At the r²SCAN+U+rVV10 level, Br<sub>8</sub>Fe<sub>2</sub>Hg (C2/m, no. 12) shows an enthalpy of formation of -0.6 eV atom⁻¹.

At the r2SCAN level, CuS<sub>5</sub>Sc<sub>7</sub> (Cmcm, no. 63) shows an enthalpy of formation of -1.7 eV atom⁻¹.

At the r2SCAN level, BiCuS (Pnma, no. 62) shows an enthalpy of formation of -0.2 eV atom⁻¹.

At the r2SCAN level, Ba<sub>3</sub>Co<sub>4</sub>N<sub>4</sub>Na (Pma2, no. 28) shows an enthalpy of formation of -0.4 eV atom⁻¹.